Simulation summary

NbSe2F (Amm2, #38) by PBEsol → unit cell volume (16 atoms) 426.2 Å³, volume per atom 26.63 Å³
manganese aluminum germanide (Cm, #8) by r2SCAN → unit cell volume 85.26 Å³, number of atoms in the cell 6
fcc elemental potassium by PET-OMAD-S (machine-learned potential) → unit cell volume (4 atoms) 284.3 Å³, volume per atom 71.06 Å³
ZnTl2MgF6 (Fm-3m, #225) by HISS+SOC → unit cell volume 555.6 Å³, number of formula units Z 4
Ba3In2Sn2 (Immm) by r2SCAN → unit cell volume 538.6 Å³, number of atoms in the cell 14
CuOsSc2 (P4/mmm, #123) by PET-OMat-S (machine-learned potential) → unit cell volume (Z = 1) 68.49 Å³
Mo2NiAgO8 (C2/c, #15) by PBE+U → unit cell volume 565.4 Å³, number of formula units Z 4
Ba2UO10P2 (P-1, #2) by r2SCAN → unit cell volume 476.7 Å³, number of atoms in the cell 30
Ca2PF (Pmmn, #59) by r2SCAN → unit cell volume (Z = 2) 169.6 Å³
FeNi2MgN (P4/mmm) by PBEsol → unit cell volume 53.10 Å³, number of formula units Z 1
In2PdPt2Zr3Mg (Amm2, #38) by PBEsol → unit cell volume (Z = 2) 338.7 Å³
SnZn2Sc3 (P4/mmm, #123) by r²SCAN+SOC → unit cell volume (6 atoms) 118.6 Å³, volume per atom 19.77 Å³
ScY3O6 (R-3, #148) by r2SCAN → unit cell volume (hexagonal axes) 848.4 Å³, number of formula units Z 6, volume per atom 14.14 Å³
Pt2Hf2Se7Te (P3m1, #156) by r²SCAN+rVV10 → unit cell volume 289.8 Å³, number of formula units Z 1, volume per atom 24.15 Å³
Ga3P2As (P3m1) by AM05 → unit cell volume 125.8 Å³, number of atoms in the cell 6
Y4CGe2 (I4/mmm, #139) by PBEsol → unit cell volume 323.3 Å³, number of atoms in the cell 14